Calculated properties

We ran DFT-r2SCAN on MoAlSi (space group P3$_2$12, #153) and found that its heat of formation is -0.41 eV per atom. We ran DFT-HSE06 on CsRbFeCl4 (space group P-1) and found that its max. abs. magnetic moment per Fe atom (within atomic spheres) is 3.47 μ_B.